Crystal; Space group; Method; Result
ScSi2NbO8; I-4m2; GGA-PBEsol; "unit-cell volume 249.0 Å³; number of atoms in the cell 24"
KAgAsCl6; C2; PET-MAD-S 1.6 (machine-learned potential); cell volume (Z = 2) 523.6 Å³
CaLaIn4; Imm2; r2SCAN+D3(BJ)-ATM; unit cell volume (12 atoms) 329.9 Å³
quadruple perovskite CaCu3Ru4O12; -; MACE-MPA-0 (machine-learned potential); "unit cell volume (40 atoms) 421.3 Å³; volume per atom 10.53 Å³"
BaInAlTe4; P4/nbm; r²SCAN; "unit cell volume 535.4 Å³; number of formula units Z 2"
BaSrO2; P4/mmm; GGA-PBEsol; "volume of the conventional unit cell 75.53 Å³; number of atoms in the cell 4"
LaGdBr6; R3; r2SCAN+rVV10; "volume of the unit cell (hexagonal axes) 893.5 Å³; number of atoms in the cell 24"
CuAl2-type Ta2Ni; I4/mcm; HSE06; "unit-cell volume 185.4 Å³; number of formula units Z 4"
Ti3Pd5; P4/mmm; r²SCAN; "volume of the unit cell 123.0 Å³; number of atoms in the cell 8; volume per atom 15.38 Å³"
hcp Re; P63/mmc; GGA-PBEsol; unit cell volume (2 atoms) 29.11 Å³
TaAu; P4/nmm; LAK; "unit cell volume 73.25 Å³; number of atoms in the cell 4"
tI-Na2ZnSn5; -; r²SCAN; unit cell volume (32 atoms) 908.8 Å³
Mo3B4O15; Pm; r²SCAN; "cell volume 273.7 Å³; number of atoms in the cell 22"
Na2Si6O13; Aea2; r²SCAN; unit cell volume (Z = 4) 1192 Å³
beta-ZrNBr; -; r2SCAN+rVV10; cell volume (hexagonal axes, 18 atoms) 337.0 Å³
CaCuSe2; P4/mmm; GGA-PBEsol; "volume of the conventional unit cell 88.59 Å³; number of atoms in the cell 4"
LiSc4Zn3; I4/mmm; r²SCAN; "unit cell volume 302.1 Å³; number of atoms in the cell 16"
Zr4SiAs; P4/mcc; r²SCAN; "unit cell volume (12 atoms) 235.0 Å³; volume per atom 19.58 Å³"
NaCl; -; GGA-PBEsol; conventional cell volume (8 atoms) 179.7 Å³
Co3B; Pnma; r²SCAN; "unit cell volume 147.8 Å³; number of atoms in the cell 16"
AlInGa2Sb4; Pm; GGA-PBEsol; "cell volume V 241.7 Å³; number of formula units Z 1"
VMnB2; Amm2; r²SCAN; "unit cell volume 70.32 Å³; number of atoms in the cell 8; volume per atom 8.790 Å³"
Zn2SiO4; I-42m; r²SCAN; volume of the conventional unit cell (14 atoms) 171.9 Å³
EuAu2CdGe; P4/nmm; PBE+U; "unit cell volume (Z = 2) 235.8 Å³; volume per atom 23.58 Å³"
body-centered cubic Ta; -; GGA-PBE; "cell volume 36.35 Å³; number of atoms in the cell 2; volume per atom 18.17 Å³"
MnPdF5; P-1; r²SCAN; volume of the conventional unit cell (14 atoms) 178.4 Å³
Rb2Li2ZrSe4; C222; CAM-B3LYP; "cell volume V 558.6 Å³; number of formula units Z 2; volume per atom 31.03 Å³"
Hf2SiN4; Fd-3m; r²SCAN; "unit cell volume 645.1 Å³; number of atoms in the cell 56"
MgTe; Pnnm; r2SCAN+rVV10; "unit cell volume 270.1 Å³; number of atoms in the cell 8"
TaReCoGe; F-43m; r²SCAN; "unit cell volume 229.3 Å³; number of formula units Z 4"
K5AgS3; P-62m; GGA-PBEsol; "cell volume 288.3 Å³; number of formula units Z 1"
In2GaAl3P6; P3m1; GGA-PBEsol; "cell volume V (12 atoms) 263.6 Å³; volume per atom 21.96 Å³"